Calculated properties

| Compound | Symmetry | Theory | Result |
|---|---|---|---|
| C14H18Br2N2Pd | #2 | rVV10 | unit-cell volume (37 atoms) 372.8 Å³ |
| Mg2Hg3SSe4 | #160 | PBEsol | unit-cell volume (hexagonal axes) 812.7 Å³; number of formula units Z 3 |
| Ta2Ru3Al | #65 | r2SCAN | unit-cell volume 178.8 Å³; number of atoms in the cell 12; volume per atom 14.90 Å³ |
| bismuth orthoborate (BiBO3) | #167 | r2SCAN+rVV10 | unit-cell volume (hexagonal axes, 30 atoms) 387.3 Å³ |
| MgAgCu2 | #139 | EAM (force field) | unit-cell volume (Z = 2) 127.7 Å³; volume per atom 15.97 Å³ |
| AuAlI4 | #82 | HSE06 | unit-cell volume 505.2 Å³; number of atoms in the cell 12 |
| WMoC2 | #25 | SevenNet-l3i5 (machine-learned potential) | unit-cell volume 42.23 Å³; number of formula units Z 1 |
| BaTiAs2 | #66 | r2SCAN | unit-cell volume 470.6 Å³; number of formula units Z 4 |
| C11H19ClN2Pd | #2 | r2SCAN+rVV10 | unit-cell volume (Z = 2) 593.6 Å³ |
| Ti(HPO4)2·H2O | #14 | r2SCAN+rVV10 | unit-cell volume (64 atoms) 629.1 Å³; volume per atom 9.830 Å³ |
| hexagonal vanadium diboride | - | PBEsol | unit-cell volume 23.02 Å³; number of formula units Z 1 |
| Pb3ZnO4 | #198 | HSE06 | unit-cell volume (32 atoms) 705.9 Å³; volume per atom 22.06 Å³ |
| Mg10GeBi | #5 | PBE | unit-cell volume (Z = 2) 549.4 Å³ |
| CsK2P | F-43m | r2SCAN+rVV10 | unit-cell volume (16 atoms) 545.4 Å³ |
| BeGeSb2 | #122 | AM05 | unit-cell volume (Z = 4) 403.6 Å³ |
| SnReSe4 | P-6m2 | rev-vdW-DF2 | unit-cell volume (Z = 1) 137.7 Å³ |